{"compound": "NbV2MoSe6", "space_group": "R3", "method": "DFT (PBEsol)", "unit cell volume (hexagonal axes) [Å³]": 565.5, "number of atoms in the cell": 30, "volume per atom [Å³]": 18.85}
{"compound": "NaBa3O2", "space_group": "Cmcm", "method": "r2SCAN+rVV10", "unit cell volume [Å³]": 1016, "number of atoms in the cell": 24, "volume per atom [Å³]": 42.34}